First-principles data

r²SCAN, harmonic, at constant volume gives NbSi (Cmcm) a harmonic heat capacity at 298 K by r2SCAN of 42.8 J/(mol K).
r²SCAN, harmonic, at constant volume gives LiBeP (P63/mmc) a harmonic heat capacity at 298 K by r2SCAN of 58.8 J/(mol K).
r²SCAN, harmonic, at constant volume gives Zn16O15Se (Cm) a harmonic heat capacity at 298 K by r2SCAN of 650 J/(mol K).
r²SCAN, harmonic, at constant volume gives ReB (P-6m2) a harmonic heat capacity at 298 K by r2SCAN of 35.8 J/(mol K).
r²SCAN, harmonic, at constant volume gives Be15In2Ge15N32 (P1) a harmonic heat capacity at 298 K by r2SCAN of 960 J/(mol K).
Experiment gives Na3VO4 (phase not stated) a heat capacity of 164.85 J/(mol K) (298 K). r²SCAN, harmonic, at constant volume predicts that Na3VO4 (Imma) has a harmonic heat capacity at 298 K by r2SCAN of 156.0 J/(mol K).
r²SCAN, harmonic, at constant volume gives Zn3Al24O40 (Cm) a harmonic heat capacity at 298 K by r2SCAN of 1099 J/(mol K).
r²SCAN, harmonic, at constant volume gives Fe3Rh4In (Im-3m) a harmonic heat capacity at 298 K by r2SCAN of 188.0 J/(mol K).
r²SCAN, harmonic, at constant volume gives Be2B2O5 (Cm) a harmonic heat capacity at 298 K by r2SCAN of 104.4 J/(mol K).
r²SCAN, harmonic, at constant volume predicts that Sc3Se4 (Cmmm) has a harmonic heat capacity at 298 K by r2SCAN of 164.5 J/(mol K).
r²SCAN, harmonic, at constant volume gives RbCu2VS4 (Ama2) a harmonic heat capacity at 298 K by r2SCAN of 178.4 J/(mol K).
r²SCAN, harmonic, at constant volume predicts that CoMn3N4 (C2/m) has a harmonic heat capacity at 298 K by r2SCAN of 161.6 J/(mol K).